Simulation summary

Q: What does DFT-r2SCAN give for Cu3(PO4)2·H2O (C2/c)?
A: The magnetic moment is 0.0 μB per atom.

Task: estimate the DFT-r2SCAN result for Ba3Ca12Mg (P4/mmm).
Answer: imaginary dielectric function ε2 (interband only) at 0.5 eV 87, imaginary dielectric function ε2 (interband only) at 0.75 eV 36, imaginary dielectric function ε2 (interband only) at 1 eV 21, imaginary dielectric function ε2 (interband only) at 1.25 eV 16, imaginary dielectric function ε2 (interband only) at 1.5 eV 11 and imaginary dielectric function ε2 (interband only) at 2 eV 5.6

Task: estimate the DFT-r2SCAN result for Co2NiPtN (P4/mmm).
Answer: Co 3d PDOS at EF (states/eV/Co atom) 1.26, Ni 3d PDOS at EF (states/eV/Ni atom) 0.85, Pt 5d PDOS at EF (states/eV/Pt atom) 0.49 and N 2p PDOS at EF (states/eV/N atom) 0.15

Task: estimate the r2SCAN+U result for NaCoInF6 (P-31c).
Answer: abs(CQ) for Co 98.0 MHz, frequency of the uppermost Co NQR line 21.0 MHz, In-site Vzz 6.69 ×10²¹ V/m², ηQ(In) 0.00, abs(CQ) for In 125 MHz and frequency of the uppermost In NQR line 20.8 MHz

Task: estimate the r2SCAN+rVV10 result for the (11-1) surface of C12H8Hg2I4N6 (P-1) (ending in H (out of CH3) over CH2 (out of CH3) and 2 C, from the bulk band edges).
Answer: CBM depth below vacuum 4.7 eV

Task: estimate the DFT-HSE06 result for the (110) face of Ag2SnTe3 (Cmc21) (terminated by AgSnTe2 over Ag2Te2, from the bulk band edges).
Answer: surface ionisation energy 5.2 eV

Q: What does DFT-r2SCAN give for Ta12O29(AsO4) (C2)?
A: The As-site Vzz is 5.05 ×10²¹ V/m², the ηQ(As) is 0.21, the abs(CQ) for As is 38.0 MHz and the frequency of the uppermost As NQR line is 19.1 MHz.

Q: What does r2SCAN+DMFT at 600 K with a fixed double counting, paramagnetic give for V3Se4 (P63/m) (double counting: fixed, bands: r2scan, kelvin: 600)?
A: The DMFT gap in the paramagnetic phase is 0.0 eV, the maximum persistent local magnetic moment along one axis in the paramagnetic state (DMFT) is 1.92 μ_B and the largest DMFT instantaneous local moment m_inst along the spin quantisation axis is 2.45 μ_B.

Task: estimate the r2SCAN+rVV10 result for Li(NH3)B3H8 (Cc).
Answer: shear modulus μ 4.2 GPa, modulus of elasticity in tension 11.1 GPa, ν 0.32, ρ_calc 0.80 g/cm³, bulk modulus B 10.1 GPa and elastic anisotropy (universal index) 0.98

Q: What does DFT-r2SCAN give for Ba2MgO3 (C2/c)?
A: The frequency of the highest phonon mode is 682 1/cm, the highest longitudinal-optic mode frequency at the Brillouin zone centre is 682 1/cm, the average phonon frequency ⟨ω⟩ is 255 1/cm, the Debye temp. (from avg. phonon frequency) is 489 K, the maximum phonon gap is 65 1/cm and the zero-point energy is 47.4 meV per atom.

Q: What does DFT-r2SCAN give for a N-on-O substitution in monoclinic zirconia?
A: The charge-state transition level (5+/4+) referenced to the VBM is 0.12 eV, the charge-state transition level (4+/2+) referenced to the VBM is 0.67 eV and the charge-state transition level (2+/-) referenced to the VBM is 1.06 eV.

Task: estimate the r2SCAN+rVV10 result for MgCr2S4 (C2/m).
Answer: magnetic moment 0.0 μB per atom

Q: What does r2SCAN+rVV10 give for cubic CdS(110) covered by ZrH2(112) (remark: this method failed a lab check: work of separation)?
A: The work of separation is 1.45 J/m².

Q: What does r2SCAN with spin–orbit coupling give for CsCl-type cesium auride?
A: The relaxation-time-normalized electrical conductivity of the undoped crystal at 900 K is 0.0016 ×10¹⁸ per Ω m s.

Q: What does AM05 give for RuGa2 (Fddd)?
A: The cell volume per atom is 14 Å3/atom.

Q: What does DFT-r2SCAN give for Ba2Ag3InGe4 (P-4m2)?
A: The λ at the reflectance dip is 670 nm and the dip reflectivity R_dip is 43 %.